Simulation summary

Within HSE, LaNiAs (I4_1md) is found to have a cell volume V (12 atoms) of 244.7 Å³. Within rSCAN, L12 CrPd3 (Pm-3m) (remark: not the ground state) is found to have a cell volume V (Z = 1) of 58.99 Å³ and a volume per atom of 14.75 Å³.